{"formula": "Fe7Al3", "sg": "C2/m", "xc": "PBEsol+DMFT at 600 K with a fixed double counting", "magnetic-ion share of the DMFT DOS at the gap edge where that share is smaller (0 if gapless or if a wide band sets the gap) [%]": 0.00, "average long-lived magnetic moment of the Fe atoms from DMFT [μB]": 1.61}